First-principles data

- GaMoSbO6 in P42nm: r2SCAN meta-GGA max. atomic-sphere spin moment m$_{s}$ 1.05 Bohr magnetons, energy of the lowest competing magnetic order relative to the lowest altermagnetic order -9.5 meV per magnetic atom
- orthorhombic Ba$_{2}$FeInO$_{5}$ in Imma, orthorhombic: r²SCAN+U max. atomic-sphere spin moment m$_{s}$ 3.65 Bohr magnetons, energy of the lowest competing magnetic order relative to the lowest altermagnetic order -0.5 meV per magnetic atom
- monoclinic Co$_{2}$VTe$_{3}$ in P2$_{1}$/m, monoclinic: r²SCAN+rVV10 max. atomic-sphere spin moment m$_{s}$ 1.42 Bohr magnetons
- NaBa3FeO6 in R-3c: r²SCAN+U max. atomic-sphere spin moment m$_{s}$ 2.85 Bohr magnetons, splitting between spin-up and spin-down bands averaged over the top 1 eV of filled states 0.013 eV, avg. spin splitting (CBM to CBM + 1 eV) 0.003 eV, energy of the lowest competing magnetic order relative to the lowest altermagnetic order 1.9 meV per magnetic atom